When TiSn₂NbSe₈ (space group P3m1) is calculated with HSE06+D3(BJ), the cell volume is 269.5 Å³, the number of formula units Z is 1 and the volume per atom is 22.46 Å³.